| Crystal | Space group | Method | Result |
|---|---|---|---|
| YAu4Zn2Al | R-3m | r²SCAN | plasma frequency 6.30 eV; rms Fermi velocity 9.32 ×10⁵ m/s; resistivity times mean free path 11.9 ×10⁻¹⁶ Ω m²; lowest plasma frequency 5.27 eV; highest plasma frequency 6.75 eV; resistivity times mean free path along best axis 10.6 ×10⁻¹⁶ Ω m² |
| Sr2CuAu3As4 | P-4m2 | r²SCAN | plasma frequency 4.03 eV; rms Fermi velocity 6.28 ×10⁵ m/s; resistivity times mean free path 20.8 ×10⁻¹⁶ Ω m²; lowest plasma frequency 2.51 eV; highest plasma frequency 4.60 eV; resistivity times mean free path along best axis 16.4 ×10⁻¹⁶ Ω m² |
| Y12Co6Sn | Im-3 | r²SCAN | plasma frequency 0.98 eV; rms Fermi velocity 1.30 ×10⁵ m/s; resistivity times mean free path 74.9 ×10⁻¹⁶ Ω m²; spin polarisation of current 36 % |
| CuNi2Te3 | P21/m | r²SCAN+rVV10 | plasma frequency 3.22 eV; rms Fermi velocity 4.00 ×10⁵ m/s; resistivity times mean free path 20.7 ×10⁻¹⁶ Ω m²; lowest plasma frequency 1.88 eV; highest plasma frequency 4.50 eV; resistivity times mean free path along best axis 12.0 ×10⁻¹⁶ Ω m² |
| NiRh3Se8 | C2/m | r²SCAN+rVV10 | plasma frequency 3.56 eV; rms Fermi velocity 4.46 ×10⁵ m/s; resistivity times mean free path 18.6 ×10⁻¹⁶ Ω m²; lowest plasma frequency 2.95 eV; highest plasma frequency 3.88 eV; resistivity times mean free path along best axis 15.9 ×10⁻¹⁶ Ω m² |
| CaScAgAu | P4mm | r²SCAN | plasma frequency 4.86 eV; rms Fermi velocity 5.26 ×10⁵ m/s; resistivity times mean free path 11.8 ×10⁻¹⁶ Ω m²; lowest plasma frequency 4.25 eV; highest plasma frequency 5.14 eV; resistivity times mean free path along best axis 11.1 ×10⁻¹⁶ Ω m² |
| WCr8 | I4/mmm | r²SCAN | plasma frequency 2.76 eV; rms Fermi velocity 5.03 ×10⁵ m/s; resistivity times mean free path 33.6 ×10⁻¹⁶ Ω m²; lowest plasma frequency 2.70 eV; highest plasma frequency 2.89 eV; resistivity times mean free path along best axis 29.7 ×10⁻¹⁶ Ω m² |
| ScMoCr4 | F-43m | r²SCAN | plasma frequency 4.45 eV; rms Fermi velocity 4.25 ×10⁵ m/s; resistivity times mean free path 11.0 ×10⁻¹⁶ Ω m² |
| Sc3ZrSn2N2 | P3m1 | r²SCAN | plasma frequency 4.00 eV; rms Fermi velocity 5.30 ×10⁵ m/s; resistivity times mean free path 18.3 ×10⁻¹⁶ Ω m²; lowest plasma frequency 2.01 eV; highest plasma frequency 4.68 eV; resistivity times mean free path along best axis 13.9 ×10⁻¹⁶ Ω m² |
| Hf3Ni2Pt2As4 | Pm | r²SCAN | plasma frequency 1.33 eV; rms Fermi velocity 2.18 ×10⁵ m/s; resistivity times mean free path 62.4 ×10⁻¹⁶ Ω m²; lowest plasma frequency 0.76 eV; highest plasma frequency 1.61 eV; resistivity times mean free path along best axis 42.3 ×10⁻¹⁶ Ω m² |
| Y6Ge2TeSe3 | C2/m | r²SCAN+rVV10 | plasma frequency 3.56 eV; rms Fermi velocity 6.67 ×10⁵ m/s; resistivity times mean free path 26.7 ×10⁻¹⁶ Ω m²; lowest plasma frequency 3.05 eV; highest plasma frequency 3.88 eV; resistivity times mean free path along best axis 22.2 ×10⁻¹⁶ Ω m² |
| Pd2RhS2 | Ibam | r²SCAN | plasma frequency 3.25 eV; rms Fermi velocity 3.82 ×10⁵ m/s; resistivity times mean free path 19.4 ×10⁻¹⁶ Ω m²; lowest plasma frequency 3.09 eV; highest plasma frequency 3.39 eV; resistivity times mean free path along best axis 16.9 ×10⁻¹⁶ Ω m² |
| RhV2S4 | C2/m | r²SCAN | plasma frequency 1.77 eV; rms Fermi velocity 2.06 ×10⁵ m/s; resistivity times mean free path 34.4 ×10⁻¹⁶ Ω m²; lowest plasma frequency 1.47 eV; highest plasma frequency 1.94 eV; resistivity times mean free path along best axis 29.4 ×10⁻¹⁶ Ω m² |
| Mg3Ir2In2 | R-3m | r²SCAN | plasma frequency 4.89 eV; rms Fermi velocity 6.31 ×10⁵ m/s; resistivity times mean free path 14.6 ×10⁻¹⁶ Ω m²; lowest plasma frequency 2.92 eV; highest plasma frequency 5.62 eV; resistivity times mean free path along best axis 11.7 ×10⁻¹⁶ Ω m² |
| La5ZnSn3 | P63/mcm | r²SCAN | plasma frequency 2.15 eV; rms Fermi velocity 2.75 ×10⁵ m/s; resistivity times mean free path 32.2 ×10⁻¹⁶ Ω m²; lowest plasma frequency 1.40 eV; highest plasma frequency 3.15 eV; resistivity times mean free path along best axis 15.9 ×10⁻¹⁶ Ω m² |
| AuGaSn3 | C2/c | r²SCAN | plasma frequency 4.39 eV; rms Fermi velocity 6.43 ×10⁵ m/s; resistivity times mean free path 17.8 ×10⁻¹⁶ Ω m²; lowest plasma frequency 3.86 eV; highest plasma frequency 4.72 eV; resistivity times mean free path along best axis 15.5 ×10⁻¹⁶ Ω m² |